DFT results

1. C28H40NiO2P2 (space group P-1): r2SCAN+rVV10 stiffness coefficient c11 14.3 GPa, stiffness coefficient c12 5.5 GPa, stiffness coefficient c13 9.3 GPa, stiffness coefficient c22 19.1 GPa, stiffness coefficient c23 6.2 GPa, stiffness coefficient c33 14.6 GPa
2. La3CoIn3Si2 (space group P-62m): r²SCAN EFG V_zz (Si) -4.59 ×10²¹ V/m², asymmetry parameter of the electric field gradient at Si 0.00
3. P6/mmm NbAu2(10-10) on Pnma Ni2Si(101): r2SCAN+rVV10 interfacial work of separation 4.43 J/m², shortest distance across the interface 2.34 Å, ΔΦ (NbAu2 relative to Ni2Si) -0.94 eV
4. CuAg3Si2Se6 (space group P1), under 0.5 GPa: HSE06 lowest zone-center optical phonon frequency (negative if imaginary) 29.04 1/cm
5. Pt2AgCu4 (space group R3m): r²SCAN DOS near E_F (about ±0.2 eV) 0.326 states/eV per atom
6. Ba2NiIr (space group R3m): r2SCAN+rVV10 mean ε2 over 800–2500 nm (interband only, no Drude term) 19
7. PbSi4C7 (space group Amm2): r2SCAN+rVV10 mean atomic volume 14.6 A^3/atom
8. SrNiPN (space group P4/nmm): r²SCAN Im ε_inter at ħω = 0.5 eV 15, Im ε_inter at ħω = 0.75 eV 5.5, Im ε_inter at ħω = 1 eV 2.6, Im ε_inter at ħω = 1.25 eV 1.4, Im ε_inter at ħω = 1.5 eV 0.92, Im ε_inter at ħω = 2 eV 1.9
9. Ba2Al2S5 (space group C2/c), (110) surface, ending in BaAl over 2 S, from the bulk band edges: HSE06 surface electron affinity 0.88 eV
10. CaPd4Si2 (space group P42/mnm): r²SCAN calculated E_g 0.00 eV
11. LaSc2NiRh2Sn3 (space group Amm2): r²SCAN per-atom electron population of the occupied La(5d) states 2.4, lanthanum 5d band centre (filled states only, Fermi level at zero) -2.59 eV, per-atom electron population of the occupied La(4f) states 0.2, lanthanum 4f band centre (filled states only, Fermi level at zero) -1.81 eV, per-atom electron population of the occupied Sc(3d) states 1.8, scandium 3d band centre (filled states only, Fermi level at zero) -2.01 eV
12. YCoGe2 (space group Cmcm): r²SCAN plasma frequency ω_p 4.6 eV, rms Fermi velocity 0.59 ×10⁶ m/s, total density of states at E_F (spin up + spin down) 0.42 per eV per atom, electron-phonon interaction constant λ_el-ph 0.41, transport EPC parameter 0.40, median phonon energy weighted by α_tr²F(ω)/ω 15 meV
13. Ga2SiS (space group I-42d): HSE06 calculated E_g^dir 2.30 eV
14. SrNpZrO6 (space group P-31c): r2SCAN+U calculated E_g^dir 2.78 eV, calculated band-gap energy (incl. SOC) 2.48 eV
15. CuMnF6 (space group R-3): HSE06 largest sphere-integrated Mn moment magnitude 2.54 Bohr magnetons, largest sphere-integrated Cu moment magnitude 0.85 Bohr magnetons
16. SnSe(100) [Pnma]/TlF(100) heterointerface: r2SCAN+rVV10 with HSE06 band edges valence band step from TlF to SnSe 1.66 eV, conduction band step from TlF to SnSe -0.850 eV
17. ordered LiAl0.5Ga0.5Te1.25Se0.75 (space group P1): MS1 (remark: doubtful: it includes the strain energy of another functional's geometry) ΔE_mix vs. Pc Li2AlGaTe4 and Pc Li2AlGaSe4 8.222 meV atom⁻¹
18. TiTaCAs (space group P-3m1): r²SCAN Im ε_inter at ħω = 0.5 eV 67, Im ε_inter at ħω = 0.75 eV 54, Im ε_inter at ħω = 1 eV 40, Im ε_inter at ħω = 1.25 eV 31, Im ε_inter at ħω = 1.5 eV 26, Im ε_inter at ħω = 2 eV 19
19. C32H26F10N2O4 (space group P-1): r2SCAN+rVV10 splitting of the top two valence bands 0.00 eV
20. spinel cobalt gallate(110) surface: r2SCAN+U+rVV10 surface formation energy 1.99 J/m²
21. La3NiPt2Zn3 (space group P-62m): r²SCAN mean La Bader volume 21.4 Å³, mean Ni Bader volume 17.8 Å³, mean Pt Bader volume 27.3 Å³, mean Zn Bader volume 18.1 Å³
22. YAgSb2 (space group P4/nmm): r²SCAN per-atom electron population of the occupied Y(4d) states 2.2, yttrium 4d band centre (filled states only, Fermi level at zero) -2.53 eV, per-atom electron population of the occupied Ag(4d) states 9.8, silver 4d band centre (filled states only, Fermi level at zero) -4.83 eV, per-atom electron population of the occupied Sb(5s) states 1.6, antimony 5s band centre (filled states only, Fermi level at zero) -9.38 eV
23. Sr10CoFe4Mo5O30 (space group P1): r2SCAN+U EFG V_zz (Co) 10.1 ×10²¹ V/m², asymmetry parameter of the electric field gradient at Co 0.27, Co NQCC (absolute value) 102 MHz, max. NQR freq. (Co) 21.8 MHz
24. CoCr(BO3)2 (space group R-3), temperature: 300: r2SCAN+U relative weight of four-phonon processes in the scattering of heat-conducting phonons at room temperature (r2SCAN+U Boltzmann transport) 2.2 %, thermal-conductivity-weighted median phonon mean free path Λ_50 at room temperature (Boltzmann transport, r2SCAN with Hubbard U) 78.2 nm
25. α-rhombohedral elemental boron, holes: r2SCAN with spin–orbit coupling thermopower S with 1e+18 carriers/cm³ at 900 K 542 μV/K, thermopower S with 1e+19 carriers/cm³ at 900 K 346 μV/K, thermopower S with 1e+20 carriers/cm³ at 900 K 168 μV/K
26. In2AlTeSe2 (space group Cm), under biaxial strain of -1% in the (001) plane: HSE06+D3 unit-cell parameter a 20.75 Å, b lattice parameter 3.986 Å, lattice parameter c 9.055 Å, volumetric mass density 4.984 g/cc, mean distance to the closest neighbouring atom 2.604 Å, shortest In–X distance (X in the first shell) 2.609 Å
27. Na6(PO4)2·H2O (space group C2/c): r2SCAN shifted to the HSE06 gap direct optical absorption onset E_onset at 1 μm⁻¹ 7.49 eV, calculated absorption threshold measured from the band-gap energy 1.03 eV, direct optical absorption onset E_onset at 10 μm⁻¹ 8.05 eV, linear absorption coefficient (direct transitions, 589 nm) 0.00 per μm, maximum theoretical PV efficiency for a 0.5-micrometer-thick absorber (direct absorption only) 0.0 %
28. NaTl2U3Se8 (space group R3m): r2SCAN+rVV10 per-atom electron population of the occupied Se(4p) states 4.4, selenium 4p band centre (filled states only, Fermi level at zero) -2.39 eV
29. BaCaAuBi (space group F-43m): r2SCAN+rVV10 vibrational Helmholtz free energy at 50 K 11 meV atom⁻¹, vibrational Helmholtz free energy at 100 K 0.0 meV atom⁻¹, vibrational Helmholtz free energy at 200 K -39 meV atom⁻¹, vibrational Helmholtz free energy at 298 K -90 meV atom⁻¹, vibrational Helmholtz free energy at 600 K -290 meV atom⁻¹, vibrational Helmholtz free energy at 1000 K -616 meV atom⁻¹
30. FeSi-type RuGe(201) surface: r²SCAN surface formation energy 1.87 J/m²
31. chalcopyrite copper indium ditelluride: r2SCAN0 second-order elastic constant C33 69.1 GPa, second-order elastic constant C44 31.2 GPa, second-order elastic constant C66 31.1 GPa
32. m-hafnium(IV) oxide, Ca_Hf–Ta_Hf complex: HSE06 (remark: the host may rearrange around Ca_Hf–Ta_Hf(+1); shallow levels aren't counted) maximum stable charge 1 e